Simulation summary

r2SCAN meta-GGA run on Hf3NbIn2 (Cmmm) finished: calculated band gap with spin-orbit coupling = 0.00 eV